DFT results

Task: estimate the r²SCAN+rVV10 and r²SCAN result for La3AlTe6 [Cmc21].
Answer: max. thickness-shear k² 0.1 %, largest thin-film piezoelectric coefficient e_31,f 0.09 C/m² and maximum thin-film energy harvesting figure of merit 0.07 GPa

Task: estimate the r²SCAN result for AuSiAs [C2, No. 5].
Answer: max. thickness-shear k² 1.1 %, largest thin-film piezoelectric coefficient e_31,f 0.44 C/m² and maximum thin-film energy harvesting figure of merit 0.88 GPa

Q: What does r²SCAN+U and HSE06 give for VTaMg₂O₆ [R3, No. 146]?
A: The max. thickness-shear k² is 1.8 %, the largest thin-film piezoelectric coefficient e_31,f is 0.82 C/m² and the maximum thin-film energy harvesting figure of merit is 3.5 GPa.

Task: estimate the r²SCAN result for ordered Mg₀.₅Zn₀.₅S [R3m, No. 160].
Answer: max. thickness-shear k² 1.7 %, largest thin-film piezoelectric coefficient e_31,f 0.25 C/m² and maximum thin-film energy harvesting figure of merit 0.95 GPa